[PBE+D3(BJ)] trigonal Al2NAs (space group P3m1): cell volume (Z = 1) = 63.32 Å³